hexagonal ScCo6In4Ga2 (P6/mmm) by GGA-PBEsol (remark: the magnetic order is undecided) → magnetic moment 0.00 μB per formula unit
NaMgPO4 (I-4) by r2SCAN+rVV10 → magnetic moment 0.00 μB per formula unit
hexagonal CsZr3RuSb3 (P6_3/m) by r2SCAN+rVV10 (remark: the magnetic order is undecided) → magnetic moment 0.57 μB per formula unit
Na2Ge3P3 (C2/m) by r²SCAN → magnetic moment 0.00 μB per formula unit
WCrS6 (P4/mmm) by GGA-PBE (remark: doubtful; another spin order may be lower) → magnetic moment 1.35 μB per formula unit
trigonal K3MgNi2F9 (P-3m1) by r2SCAN+U → magnetic moment 0.00 μB per formula unit
hexagonal MnS (P6_3/mmc) by DFT-LDA → magnetic moment 0.00 μB per formula unit
monoclinic VSI (P2_1/m) by r2SCAN+rVV10 → magnetic moment 2.00 μB per formula unit
Ir7Ni3 (C2/m) by BEEF-vdW (remark: doubtful) → magnetic moment 2.43 μB per formula unit
hexagonal K3As (P6_3/mmc) by r²SCAN → magnetic moment 0.00 μB per formula unit
rhombohedral BiInTe3 (R-3m) by r2SCAN+rVV10 → magnetic moment 0.00 μB per formula unit
tetragonal Zr6CN2 (P4_2/mnm) by r²SCAN → magnetic moment 0.00 μB per formula unit
hexagonal MgWN2 (P6_3/mmc) by r²SCAN → magnetic moment 0.00 μB per formula unit
Ra2CuTeO6 (I4/mmm) by r2SCANh → magnetic moment 0.00 μB per formula unit
antifluorite K2S by r²SCAN → magnetic moment 0.00 μB per formula unit
monoclinic CaPbCl4 (C2/m) by HSE06+D3 → magnetic moment 0.00 μB per formula unit
monoclinic Fe2RuCo5Ni2 (Cm) by r²SCAN (remark: another spin order may be lower) → magnetic moment 15.77 μB per formula unit
SnS2Br2 (P21/c) by HSE06+D3 → magnetic moment 0.00 μB per formula unit
cubic Fe7Al (Pm-3) by r²SCAN → magnetic moment 18.04 μB per formula unit
NaScGeO4 (Pnma) by r²SCAN → magnetic moment 0.00 μB per formula unit
half-Heusler HfNiSn (F-43m) by r²SCAN → magnetic moment 0.00 μB per formula unit
trigonal KNaIrCl6 (P-31c) by r2SCAN+rVV10 → magnetic moment 0.00 μB per formula unit
orthorhombic Mn6CN2 (Pnnm) by r2SCAN+rVV10 → magnetic moment 0.00 μB per formula unit
orthorhombic Tl2Cu2GeS4 (Pccm) by HSE06+D3 → magnetic moment 0.00 μB per formula unit
rhombohedral C6H18Cr2N12 (R-3) by r2SCAN0 (remark: another spin order may be lower) → magnetic moment 6.00 μB per formula unit
tetragonal HfVO4 (I-4m2) by LAK (remark: another spin order may be lower) → magnetic moment 1.00 μB per formula unit
rhombohedral LaEuSe2 (R-3m) by r2SCAN+rVV10 → magnetic moment 0.00 μB per formula unit
Cu6Zn2Ge (Cmcm) by r²SCAN → magnetic moment 0.00 μB per formula unit
Sb2O3 (Fd-3m) by r2SCAN+rVV10 → magnetic moment 0.00 μB per formula unit
monoclinic Cu3AsSe2S2 (C2) by r2SCANh → magnetic moment 0.00 μB per formula unit
Li3Nd2(BO3)3 (P21/c) by r2SCAN+rVV10 (remark: 4f moments left out) → magnetic moment 0.00 μB per formula unit
alpha-PbO2-type TiO2 by r²SCAN → magnetic moment 0.00 μB per formula unit